PBEsol run on Cl2FeP2Ti2 (space group Cm) (remark: doubtful) finished: unit cell volume (14 atoms) = 238.0 Å³, volume per atom = 17.00 Å³
r2SCAN run on SSc2 (space group P-3m1) finished: unit cell volume (3 atoms) = 62.16 Å³
r2SCAN run on Fe4Ta2O9 (space group P-1) finished: unit-cell volume (30 atoms) = 332.1 Å³
HSE06 run on MgTiRhGa (space group F-43m) finished: cell volume (16 atoms) = 236.8 Å³
r2SCAN run on O4Se2SrV2 (space group P-1) finished: unit cell volume = 314.5 Å³, number of atoms in the cell = 18
r2SCAN run on MoN4Ti2V (space group P3m1) finished: unit-cell volume = 76.54 Å³, number of atoms in the cell = 8
r2SCAN run on Be3Ga (space group P-6m2) finished: conventional cell volume = 44.27 Å³, number of atoms in the cell = 4
WC run on Zn5S4Se (space group Cm) finished: volume of the unit cell = 404.2 Å³, number of formula units Z = 2
r2SCAN run on beta-AuTi3 (space group Pm-3n) finished: cell volume = 131.5 Å³, number of atoms in the cell = 8
BEEF-vdW run on Ca2Li3Ga (space group Cm) finished: unit cell volume = 299.8 Å³, number of atoms in the cell = 12
PBE run on Cu2Se (space group F-43m) finished: unit cell volume (Z = 4) = 196.9 Å³
r2SCAN run on BLaN (space group Cmcm) finished: volume of the conventional unit cell (12 atoms) = 171.8 Å³
PET-OMATPES (a learned potential that was trained on r2SCAN), at its own relaxed structure and not DFT's run on potassium sulphide (space group Fm-3m) finished: unit cell volume = 407.8 Å³, number of formula units Z = 4
r2SCAN+rVV10 run on BiSTe2 (space group Cmcm) finished: volume of the conventional unit cell (Z = 4) = 447.2 Å³
r2SCAN run on K3Mn2AuO4 (space group P4/mmm) finished: volume of the unit cell = 168.5 Å³, number of formula units Z = 1, volume per atom = 16.85 Å³
PET-OMat-S (machine-learned potential) run on ScF3 (space group R-3c) finished: unit cell volume (hexagonal axes) = 403.8 Å³, number of formula units Z = 6
HSE06 run on Fr2Te3 (space group Cmc21) finished: cell volume (20 atoms) = 992.4 Å³, volume per atom = 49.62 Å³
r2SCAN run on holmium tetraboride (space group P4/mbm) finished: unit-cell volume = 199.8 Å³, number of formula units Z = 4, volume per atom = 9.990 Å³
HSE06 run on Zn2Si2P2SbAs (space group C2) finished: volume of the conventional unit cell (16 atoms) = 346.4 Å³
PBE run on CdZn2S3 (space group R3) finished: cell volume V (hexagonal axes, Z = 6) = 794.0 Å³, volume per atom = 22.06 Å³
LDA run on H2Se2Sr (space group C2/m) finished: cell volume = 223.7 Å³, number of atoms in the cell = 10
r2SCAN run on Pr4O3Br4 (space group Pmm2) finished: cell volume V (Z = 1) = 255.9 Å³
PBEsol+D3(BJ) run on Cl4CuIn (space group C2/m) finished: cell volume V (12 atoms) = 254.5 Å³
PET-OMat-S (machine-learned potential) run on InNaS2 (space group P3m1) finished: unit cell volume = 95.40 Å³, number of atoms in the cell = 4
PET-OMat-S (machine-learned potential) run on Au2Na4PSb (space group Amm2) finished: volume of the unit cell = 389.6 Å³, number of formula units Z = 2
r2SCAN run on BaTiRh (space group P4/nmm) finished: unit cell volume (Z = 2) = 181.3 Å³
r2SCAN run on Ag5CuSn2 (space group Pm) finished: unit cell volume (Z = 1) = 144.4 Å³, volume per atom = 18.05 Å³
PBEsol run on Y2TaNbO8 (space group P2) finished: unit cell volume = 144.7 Å³, number of atoms in the cell = 12, volume per atom = 12.06 Å³
optB86b-vdW run on GaIr2Mn (space group P4/mmm) finished: unit cell volume = 55.62 Å³, number of formula units Z = 1
r2SCAN run on Ca2Ta2O7 (space group Cmcm) finished: unit cell volume (44 atoms) = 587.8 Å³
PBEsol run on Cu3Ta2O8 (space group P-1) finished: unit cell volume (Z = 1) = 149.4 Å³
optB88-vdW run on CaLa2Ru (space group P4/mmm) finished: unit cell volume = 126.8 Å³, number of atoms in the cell = 4